GaAlInScO6 in R3, No. 146 by LAK -> cell volume V (hexagonal axes, 30 atoms) 320.5 Å³
GeSi2 in I-4m2, No. 119 by DFT (PBE) -> cell volume 258.0 Å³, number of formula units Z 4
Cu2HN in R3m, No. 160 by PET-MAD-S 1.6 (machine-learned potential) -> cell volume (hexagonal axes) 113.5 Å³, number of formula units Z 3, volume per atom 9.457 Å³
Ti3NbC4 in Pmmm, No. 47 by PET-OMAD-S (machine-learned potential) -> unit cell volume 81.41 Å³, number of formula units Z 1